[r²SCAN+rVV10] Sr2InBi4 (space group P-4m2): In quadrupolar coupling constant CQ (absolute value) = 26.9 MHz, highest In NQR frequency = 4.48 MHz